Calculations on gallium orthoniobate (GaNbO4) (C2/m) with HSE yield a theoretical min. direct gap of 5.41 eV.
With GGA-PBEsol, we obtain for α-elemental tin (-0.8% biaxial strain in the (110) plane) a compression modulus of 44 GPa. Experimentally, unstrained Sn (Fd-3m) has a bulk modulus of 42.5 GPa (semiconducting form).
Calculations on spinel magnesium orthogermanate (+1.5% biaxial strain in the (001) plane) with HSE06@PBE yield a theoretical electronic band gap of 4.98 eV. Measurements on Mg2GeO4 (spinel, Fd-3m) find an optical gap of 5.1 eV (film, spectroscopic ellipsometry).
Calculations on Mn2ThSr2As4 (C2/m) with r²SCAN yield an electron DOS mass of 0.56 mₑ, an electron effective mass in the lightest direction of 0.25 mₑ, a heaviest principal electron mass of 2.55 mₑ, a splitting between the lowest and next conduction bands at the conduction band minimum of 0.81 eV, a hole density-of-states effective mass of 1.08 mₑ and a hole effective mass in the lightest direction of 0.27 mₑ.
With r²SCAN, we obtain for Ta3Co8Be3 (Fm-3m) (remark: the magnetic order is undecided) a max. atomic moment of 1.22 Bohr magnetons, a Js of 0.00 T, a magnitude of the spin polarisation P at the Fermi energy of 0.0 % and an energy gain of the FM state over the most stable alternative spin configuration of -4 meV per magnetic atom.
With r²SCAN, we obtain for Sc2ZrB4H2 (R-3m) a ΔHf of -0.86 eV/atom.
With PET-MAD-S 1.6 (machine-learned potential), we obtain for BeHgS2 (P-4m2) a compression modulus of 75 GPa.
Calculations on InAl2N3 (P-3m1) (+2% biaxial strain in the (0001) plane, other dimensions held) with LDA yield a CBM effective mass of 0.33 mₑ.
With G₀W₀@r2SCAN, before the exciton, we obtain for KSeH (P21/m) a theoretical G0W0 band gap without excitonic effects of 5.20 eV.
With r2SCAN+rVV10, we obtain for a 2D sheet of plumbous oxide (PbO) (P4/nmm) (1 layer) a cleaving energy of 0.36 J/m².
With GGA-PBEsol, we obtain for ordered Cs0.75Rb0.25H (Pm-3m) a mean electronic dielectric constant ε∞ of 3.212, a n∞ (orientational average) of 1.792 and a ne − no of 0.000.
With PBEsol with the coupling to phonons, we obtain for PbAu (P63/mmc) a Sommerfeld coefficient of 2.46 mJ/(mol K²).
With r²SCAN, we obtain for MnWP2 (P63/mmc) a max. atomic moment of 2.71 Bohr magnetons, a Js of 0.00 T, a magnitude of the spin polarisation P at the Fermi energy of 0.0 % and an energy gain of the FM state over the most stable alternative spin configuration of -31 meV per magnetic atom.
Calculations on AuNi2F6 (C2/m) with r2SCAN+U yield a volume of 12.9 Å^3/atom.
With r²SCAN, we obtain for KGe2N3 (Pbcn) a volume of 13.1 Å^3/atom.
With SevenNet-l3i5+D3(BJ) (machine-learned potential), we obtain for zinc-blende gallium(III) antimonide (F-43m) (+3% uniaxial strain along [001]) an energy relative to the unstrained structure of 2.590 meV/atom and a σ (uniaxial, tension positive) of 1.036 GPa.